When Ta$_{6}$WPt (space group I4/mmm, tetragonal) is calculated with r2SCAN+D3(BJ)+SOC, the cell volume is 272.8 Å³ and the number of formula units Z is 2.